Crystal, Space group, Functional, Remark, Result
AgI, "P-3m1, #164", r²SCAN+D3(BJ), -, unit cell volume 128.3 Å³; number of atoms in the cell 4
K3H2F, "P-3m1, #164", PBEsol+D3(BJ)-ATM, -, unit cell volume 117.2 Å³; number of atoms in the cell 6; volume per atom 19.54 Å³
Cs2SnHgBr6, R-3, HSE, -, unit cell volume (hexagonal axes) 1124 Å³; number of atoms in the cell 30
Y3Ni6Cu2, "Im-3m, #229", r²SCAN, -, unit cell volume 672.8 Å³; number of formula units Z 4
Cs2TlInI6, "Fm-3m, #225", r²SCAN+rVV10, -, unit cell volume 1856 Å³; number of formula units Z 4
MgHg12Cd11O24, C2/m, r²SCANh, -, unit cell volume 1530 Å³; number of formula units Z 2; volume per atom 15.94 Å³
Nb2W3C2N3, "P3m1, #156", r²SCAN, -, unit cell volume (Z = 1) 105.9 Å³
Sr6P3N, R-3, r²SCAN+rVV10, -, "unit cell volume (hexagonal axes, 60 atoms) 1873 Å³"
Fe3Rh3Si2, P-4m2, r²SCAN, -, unit cell volume (Z = 1) 100.5 Å³; volume per atom 12.56 Å³
monoclinic LaNbO4, -, optB88-vdW, -, unit cell volume 339.1 Å³; number of atoms in the cell 24
Na2V3S6Te, P-62m, PET-OMat-S (machine-learned potential), -, unit cell volume 230.2 Å³; number of formula units Z 1
Pb3SeTe2, "Immm, #71", LDA, -, unit cell volume 374.7 Å³; number of formula units Z 2
Sn3S4Te2, "P3m1, #156", rev-vdW-DF2, -, unit cell volume (9 atoms) 232.2 Å³; volume per atom 25.80 Å³
Ca2SnO4, Pbam, rigid-ion Morse (force field), -, unit cell volume 184.3 Å³; number of formula units Z 2; volume per atom 13.16 Å³
In2TeS, "P21/m, #11", PET-MAD-S 1.6 (machine-learned potential), -, unit cell volume (16 atoms) 475.4 Å³
ScCu3, "I4/mmm, #139", r²SCAN, -, unit cell volume (Z = 2) 111.3 Å³
CsZnTiCl6, "C2, #5", r²SCAN+U+rVV10, -, unit cell volume 541.3 Å³; number of formula units Z 2
Sn3S5Se, P3m1, r²SCAN+D3(BJ), -, unit cell volume (9 atoms) 205.7 Å³
MgRh4O8, "R3m, #160", MACE-MPA-0 (machine-learned potential), -, "unit cell volume (hexagonal axes, 39 atoms) 480.8 Å³"
MgV2Se3, P63/mcm, r²SCAN+rVV10, -, unit cell volume 226.8 Å³; number of formula units Z 2; volume per atom 18.90 Å³
K4CePu3O12, "P-1, #2", r²SCAN, -, unit cell volume 314.6 Å³; number of formula units Z 1; volume per atom 15.73 Å³
orthorhombic BaBr2, Pnma, GGA-PBEsol, -, unit cell volume 395.1 Å³; number of atoms in the cell 12; volume per atom 32.92 Å³
LiPO2H2, C2/m, MACE-MPA-0+D3(BJ) (machine-learned potential), doubtful: it relaxed to a cell whose proportions differ from the given one's by over 8%, unit cell volume 311.3 Å³; number of formula units Z 4
Ni9AuSn2, "P4/mmm, #123", SevenNet-l3i5 (machine-learned potential), -, unit cell volume 154.1 Å³; number of formula units Z 1
RbMg4P2As, "P4/mmm, #123", PBEsol+D3(BJ), -, unit cell volume 186.7 Å³; number of atoms in the cell 8
Nb8V2Tc4O7, "P4/mmm, #123", r²SCAN, -, unit cell volume 271.7 Å³; number of atoms in the cell 21
ZrIrPtAu, Pmmm, HSE, -, unit cell volume 65.36 Å³; number of formula units Z 1; volume per atom 16.34 Å³
Tl4C2TeSe, "R3m, #160", PET-MAD-S 1.6 (machine-learned potential), -, unit cell volume (hexagonal axes) 1240 Å³; number of formula units Z 6
CuMn4Ge3O12, "P1, #1", r²SCAN, -, unit cell volume 203.2 Å³; number of formula units Z 1
SiB6, "Pm-3m, #221", PET-MAD-S 1.6 (machine-learned potential), -, unit cell volume 69.35 Å³; number of formula units Z 1; volume per atom 9.907 Å³
double perovskite Mn2CrSbO6, -, r²SCAN+U, -, unit cell volume 212.8 Å³; number of atoms in the cell 20; volume per atom 10.64 Å³
HfSHCl, "R3m, #160", HSE06+D3(BJ), -, "unit cell volume (hexagonal axes, Z = 3) 188.1 Å³"